First-principles data

compound & symmetry & method & result \\
\hline
La3Ru2Au & P4/mmm & r2SCAN & elastic modulus c11 139 GPa; elastic modulus c12 46.0 GPa; elastic modulus c13 61.9 GPa; elastic modulus c33 135 GPa; elastic modulus c44 10.2 GPa; elastic modulus c66 8.3 GPa \\
Cu₂Au₃Zn₂ & C2/m & r2SCAN & elastic modulus c46 -7.9 GPa \\
Y₂HfIr₂In₃ & Amm2 & r2SCAN & elastic modulus c44 37.7 GPa; elastic modulus c55 53.9 GPa; elastic modulus c66 65.8 GPa \\
C₁₃H₁₀Br₂FNO & P-1 & r2SCAN+rVV10 & elastic modulus c24 -0.7 GPa; elastic modulus c25 -0.3 GPa; elastic modulus c26 1.0 GPa; elastic modulus c34 0.0 GPa; elastic modulus c35 0.9 GPa; elastic modulus c36 -0.4 GPa \\
La₂Rh₂Zn₃ & C2/m & r2SCAN & elastic modulus c44 56.1 GPa; elastic modulus c55 42.7 GPa; elastic modulus c66 16.8 GPa; elastic modulus c15 -1.7 GPa; elastic modulus c25 1.8 GPa; elastic modulus c35 14.7 GPa \\
Zr4AuZn3 & Pmm2 & r2SCAN & elastic modulus c11 146 GPa; elastic modulus c12 94.2 GPa; elastic modulus c13 89.9 GPa; elastic modulus c22 178 GPa; elastic modulus c23 95.2 GPa; elastic modulus c33 188 GPa \\
α-ruthenium tetraphosphide & P2₁/c & r2SCAN & elastic modulus c44 140 GPa; elastic modulus c55 136 GPa; elastic modulus c66 139 GPa; elastic modulus c15 0.9 GPa; elastic modulus c25 14.7 GPa; elastic modulus c35 -25.0 GPa \\
Sr₂PdZrO₆ & P2₁/c & r2SCAN & elastic modulus c44 72.8 GPa; elastic modulus c55 73.8 GPa; elastic modulus c66 99.1 GPa; elastic modulus c15 -5.5 GPa; elastic modulus c25 -3.5 GPa; elastic modulus c35 8.7 GPa \\
La₈Sb₅As & I-4 & r2SCAN+rVV10 & elastic modulus c16 -0.9 GPa \\
MgCr₂O₆ & Amm2 & r2SCAN+U & elastic modulus c11 210 GPa; elastic modulus c12 31.7 GPa; elastic modulus c13 24.1 GPa; elastic modulus c22 141 GPa; elastic modulus c23 48.1 GPa; elastic modulus c33 80.7 GPa \\
Zr₄C₃ & C2/m & r2SCAN & elastic modulus c44 127 GPa; elastic modulus c55 127 GPa; elastic modulus c66 127 GPa; elastic modulus c15 -14.9 GPa; elastic modulus c25 -1.2 GPa; elastic modulus c35 -11.6 GPa \\
SmCdGa & P-62m & r2SCAN & elastic modulus c11 129 GPa; elastic modulus c12 37.2 GPa; elastic modulus c13 47.6 GPa; elastic modulus c33 122 GPa; elastic modulus c44 62.1 GPa \\
Sc2ZrN2 & Immm & r2SCAN & elastic modulus c44 93.9 GPa; elastic modulus c55 103 GPa; elastic modulus c66 113 GPa \\
V₂O₃F₃ & P1 & r2SCAN+U & elastic modulus c11 80.0 GPa; elastic modulus c12 -35.7 GPa; elastic modulus c13 14.5 GPa; elastic modulus c22 83.9 GPa; elastic modulus c23 27.2 GPa; elastic modulus c33 131 GPa \\
AgScZrSe₄ & Imma & r2SCAN+rVV10 & elastic modulus c11 104 GPa; elastic modulus c12 45.1 GPa; elastic modulus c13 58.8 GPa; elastic modulus c22 92.7 GPa; elastic modulus c23 61.2 GPa; elastic modulus c33 82.4 GPa \\
SbP4O12 & P-1 & r2SCAN & elastic modulus c45 12.5 GPa; elastic modulus c46 7.9 GPa; elastic modulus c56 -1.2 GPa \\